* K2U2VSe6 [#12]: r2SCAN+rVV10 onset of opposite-spin states below the top of the valence band 1.51 eV, onset of opposite-spin states above the bottom of the conduction band 1.11 eV
* Tl4CaPu3O12 [#229]: r2SCAN+U onset of opposite-spin states below the top of the valence band 0.29 eV, onset of opposite-spin states above the bottom of the conduction band 0.91 eV
* Mn3Cr2Si3O12 garnet: r2SCAN+U onset of opposite-spin states below the top of the valence band 1.69 eV, onset of opposite-spin states above the bottom of the conduction band 0.18 eV
* Cs3Rb2NpF9 [#164]: r2SCAN+U onset of opposite-spin states below the top of the valence band 1.05 eV, onset of opposite-spin states above the bottom of the conduction band 0.24 eV